DFT results

Within r²SCAN+rVV10, NbP(001) with a NbIr(101) overlayer, coincidence cell 2 is found to have a minimum distance across the interface d$_{min}$ of 2.63 angstrom. Within r²SCAN+rVV10, I41md TaAs(001) on Pnma NiSi(001) is found to have a minimum distance across the interface d$_{min}$ of 2.44 angstrom. Within r²SCAN+rVV10, AgGaTe$_2$(110) with a WSi$_2$(101) overlayer is found to have a minimum distance across the interface d$_{min}$ of 2.47 angstrom and an interfacial dipole shift of 0.83 eV. Within r²SCAN+rVV10, Cu$_2$CdSnS$_4$(103) with a TaN(10-10) [P-62m] overlayer is found to have a minimum distance across the interface d$_{min}$ of 2.13 angstrom and an interfacial dipole shift of -1.33 eV. Bi$_4$Ge$_3$O$_{12}$(100) with an In(001) overlayer was studied in r²SCAN+rVV10, where its minimum distance across the interface d$_{min}$ equals 2.15 angstrom and its interfacial dipole shift equals -1.09 eV. NdBO$_3$(011) with a ZnAl$_2$O$_4$(111) overlayer was studied in r²SCAN+rVV10, where its minimum distance across the interface d$_{min}$ equals 1.78 angstrom. ZnGa$_2$O$_4$(100) with a PrHg(100) overlayer was studied in r²SCAN+rVV10, where its minimum distance across the interface d$_{min}$ equals 2.24 angstrom. Si$_2$CN$_4$(100) with a LaBi(100) overlayer was studied in r²SCAN+rVV10, where its minimum distance across the interface d$_{min}$ equals 2.42 angstrom and its interfacial dipole shift equals -1.10 eV. RbCl(100) with a tetragonal YSi$_2$(001) overlayer was studied in r²SCAN+rVV10, where its minimum distance across the interface d$_{min}$ equals 2.65 angstrom and its interfacial dipole shift equals 1.35 eV. Ge(111) with a CaIn$_2$P$_2$(0001) overlayer was studied in r²SCAN+rVV10, where its minimum distance across the interface d$_{min}$ equals 2.62 angstrom. P-4m2 Si3Ge(110) [diamond structure (100)] on I-42d ZnGeAs2(100), fit 3 was studied in r²SCAN+rVV10, where its closest atomic contact across the interface equals 2.33 angstrom. Within r²SCAN+rVV10, SrMoO$_4$(001) with an YZn(100) overlayer is found to have a minimum distance across the interface d$_{min}$ of 2.17 angstrom and an interfacial dipole shift of -0.16 eV. Within r²SCAN+rVV10, AlInN$_2$(010) [wurtzite (10-10)] with a ScGe(010) overlayer is found to have a minimum distance across the interface d$_{min}$ of 1.95 angstrom and an interfacial dipole shift of -1.26 eV. Si(110) with a RhSi(110) overlayer was studied in r²SCAN+rVV10, where its minimum distance across the interface d$_{min}$ equals 2.26 angstrom and its interfacial dipole shift equals 0.0309 eV. CaF$_2$(111) with a hexagonal La(0001) overlayer, coincidence cell 2 was studied in r²SCAN+rVV10, where its minimum distance across the interface d$_{min}$ equals 2.52 angstrom and its interfacial dipole shift equals 1.27 eV. LaCuO$_2$(11-20) with an AuSn(10-10) overlayer was studied in r²SCAN+rVV10, where its minimum distance across the interface d$_{min}$ equals 2.16 angstrom and its interfacial dipole shift equals 1.45 eV. Cmcm Hf3AlN(001) on R-3m CdCl2(0001) was studied in r²SCAN+rVV10, where its minimum distance across the interface d$_{min}$ equals 2.58 angstrom and its interfacial dipole shift equals -0.91 eV. Within r²SCAN+rVV10, Fdd2 PdF4(100) on P42/mnm SnO2(101) is found to have a minimum distance across the interface d$_{min}$ of 1.90 angstrom. rhombohedral Al$_2$O$_3$(11-23) with a NiSb(10-10) overlayer was studied in r²SCAN+rVV10, where its minimum distance across the interface d$_{min}$ equals 2.07 angstrom and its interfacial dipole shift equals 0.406 eV. C2/m NbAs2(20-1) on I41md NbP(001) was studied in r²SCAN+rVV10, where its minimum distance across the interface d$_{min}$ equals 2.63 angstrom. polar orthorhombic ZrO$_2$(210) with a Cr$_2$AlC(0001) overlayer was studied in r²SCAN+rVV10, where its minimum distance across the interface d$_{min}$ equals 2.01 angstrom and its interfacial dipole shift equals 1.26 eV. MgO(100) with a Cu(111) overlayer was studied in r²SCAN+rVV10, where its minimum distance across the interface d$_{min}$ equals 2.41 angstrom and its interfacial dipole shift equals 1.81 eV. KCl(100) with a CuSe$_2$(101) overlayer was studied in r²SCAN+rVV10, where its minimum distance across the interface d$_{min}$ equals 3.32 angstrom and its interfacial dipole shift equals 0.49 eV. Within r²SCAN+rVV10, GaGeTe(0001) with a Co$_2$MnSi(111) overlayer is found to have a minimum distance across the interface d$_{min}$ of 2.60 angstrom and an interfacial dipole shift of 0.0895 eV. Within r²SCAN+rVV10, Sc$_2$O$_3$(110) with a ScSi(111) overlayer is found to have a minimum distance across the interface d$_{min}$ of 1.80 angstrom and an interfacial dipole shift of 1.95 eV. SrZnF$_4$(101) with a Mo$_2$GaC(0001) overlayer was studied in r²SCAN+rVV10, where its minimum distance across the interface d$_{min}$ equals 2.07 angstrom and its interfacial dipole shift equals -0.0917 eV. Fm-3m Au(100) on I-42d AgAlSe2(110), fit 3 was studied in r²SCAN+rVV10, where its minimum distance across the interface d$_{min}$ equals 2.47 angstrom and its interfacial dipole shift equals 0.00336 eV. hexagonal CdS(10-10) with a ZrSi$_2$(001) overlayer was studied in r²SCAN+rVV10, where its minimum distance across the interface d$_{min}$ equals 2.41 angstrom and its interfacial dipole shift equals -0.42 eV. Fd-3m YIr2(111) on P63/mmc LiO(0001) was studied in r²SCAN+rVV10, where its minimum distance across the interface d$_{min}$ equals 2.11 angstrom and its interfacial dipole shift equals 2.29 eV. Within r²SCAN+rVV10, TlSbTe$_2$(0001) with an AuZn(111) overlayer is found to have a minimum distance across the interface d$_{min}$ of 2.75 angstrom and an interfacial dipole shift of 0.953 eV. Sr$_2$ZnN$_2$(001) with a NiSb$_2$(010) overlayer was studied in r²SCAN+rVV10, where its minimum distance across the interface d$_{min}$ equals 2.12 angstrom and its interfacial dipole shift equals 3.37 eV. Bi$_2$Te$_3$(0001) with an YMg(110) overlayer was studied in r²SCAN+rVV10, where its minimum distance across the interface d$_{min}$ equals 2.72 angstrom.